HSE06 run on hexagonal LiBeP [#187] finished: unit-cell volume = 44.43 Å³, number of atoms in the cell = 3, volume per atom = 14.81 Å³
PBEsol run on orthorhombic HfRhPdAg [#47] finished: volume of the unit cell = 62.91 Å³, number of atoms in the cell = 4
MACE-MPA-0 (machine-learned potential) run on rhombohedral LaLuGa2O6 [#155] finished: unit cell volume (hexagonal axes, Z = 3) = 347.8 Å³
r2SCAN run on RbKGeF6 [F-43m] finished: volume of the conventional unit cell (36 atoms) = 583.6 Å³
HSE06 run on Dy3Ga5O12 garnet finished: conventional cell volume = 1848 Å³, number of atoms in the cell = 160, volume per atom = 11.55 Å³
r2SCAN run on tetragonal KScF4 [#119] finished: unit-cell volume = 193.3 Å³, number of formula units Z = 2, volume per atom = 16.11 Å³
r2SCAN+rVV10 run on Fe8Ga [I4/mmm] finished: conventional cell volume = 212.6 Å³, number of formula units Z = 2
LDA run on hexagonal Ti6InSn [#187] finished: volume of the conventional unit cell = 134.2 Å³, number of atoms in the cell = 8, volume per atom = 16.77 Å³
HISS run on tetragonal MgY3Al2 [#123] finished: unit-cell volume (6 atoms) = 147.3 Å³
BLYP run on alpha′-Ga2S3 [#9] finished: cell volume = 491.4 Å³, number of atoms in the cell = 20, volume per atom = 24.57 Å³
rSCAN run on zinc-blende ZnSe [#216] finished: volume of the unit cell (Z = 4) = 180.9 Å³
PBE run on cubic Mo2Ir [#225] finished: unit cell volume (12 atoms) = 218.2 Å³
HSE12s run on orthorhombic La3CuNi [#63] finished: unit cell volume (Z = 4) = 541.5 Å³
PET-MAD-S 1.6 (machine-learned potential) run on tetragonal SrScGa [#129] finished: cell volume V (Z = 2) = 170.2 Å³
r2SCAN run on orthorhombic RuRhCoAl3 [#38] finished: cell volume V = 151.5 Å³, number of formula units Z = 2, volume per atom = 12.62 Å³
HSE06 run on monoclinic GaNbO4 [#12] finished: unit cell volume = 297.1 Å³, number of atoms in the cell = 24, volume per atom = 12.38 Å³
r2SCAN run on monoclinic Na2GaF5 [#12] finished: cell volume V = 206.6 Å³, number of atoms in the cell = 16
r2SCAN+rVV10 run on Na8As2Te [Immm] finished: cell volume V (22 atoms) = 536.4 Å³, volume per atom = 24.38 Å³
r2SCAN run on TiRuCoGa [F-43m] finished: unit cell volume = 207.6 Å³, number of atoms in the cell = 16, volume per atom = 12.97 Å³
EAM (force field) run on tetragonal CoPdPt [#107] finished: volume of the unit cell = 81.44 Å³, number of atoms in the cell = 6
r2SCAN0 run on monoclinic Sc2Ga2Hf5O16 [#12] finished: conventional cell volume = 625.0 Å³, number of formula units Z = 2
r2SCAN run on Rb2W2O7 [C2/c] finished: unit cell volume = 865.5 Å³, number of formula units Z = 4, volume per atom = 19.67 Å³
HSE06 run on Ni3Sn [I4/mmm] finished: conventional cell volume (Z = 2) = 100.2 Å³, volume per atom = 12.52 Å³
r2SCAN run on tetragonal ScCo2Sn [#139] finished: conventional cell volume (Z = 16) = 962.6 Å³
r2SCAN run on orthorhombic BeSiN2 [#33] finished: volume of the unit cell = 133.4 Å³, number of formula units Z = 4
PET-MAD-S 1.6 (machine-learned potential) run on trigonal Zn6SeS5 [#157] finished: volume of the unit cell = 241.3 Å³, number of atoms in the cell = 12
r2SCAN run on InGaPAs [R3m] finished: unit-cell volume (hexagonal axes) = 290.9 Å³, number of atoms in the cell = 12
r2SCAN+rVV10 run on rhombohedral Cu4CrSe5 [#160] finished: unit-cell volume (hexagonal axes) = 4582 Å³, number of atoms in the cell = 240
CHGNet 0.3.0+D3(BJ) (machine-learned potential) run on trigonal HfSn3S8 [#164] finished: conventional cell volume = 263.9 Å³, number of formula units Z = 1, volume per atom = 21.99 Å³
PBEsol run on ilmenite-type MgGeO3 finished: unit cell volume (hexagonal axes) = 293.8 Å³, number of formula units Z = 6, volume per atom = 9.793 Å³
HSE06 run on tetragonal RhCu2Ga [#123] finished: volume of the unit cell (Z = 1) = 51.41 Å³
BEEF-vdW run on L12 Fe3Pt [#221] finished: cell volume V = 52.84 Å³, number of atoms in the cell = 4